| Compound | Space group | Case | Theory | Remark | ω_max(Γ) [1/cm] |
|---|---|---|---|---|---|
| tetragonal In₂GaAsSb₂ | P-4m2 | at 2 GPa | GGA-PBEsol | without LO-TO splitting | 224 |
| Ag3PSe4 | I-42m | - | r2SCAN+rVV10 | has imaginary modes; without LO-TO splitting | 381 |